NaMoP2O7 (No. 14) by HSE06 -> computed minimum vertical gap between the valence and conduction bands 4.11 eV
Ba4NiSbO8 (No. 65) by HSE06 -> computed minimum vertical gap between the valence and conduction bands 2.08 eV, computed E_g (with SOC) 2.04 eV
Li3La2NpS6 (No. 12) by HSE06 -> computed minimum vertical gap between the valence and conduction bands 2.02 eV
Ca2NiCoN2 (No. 47) by r²SCAN -> computed minimum vertical gap between the valence and conduction bands 0.22 eV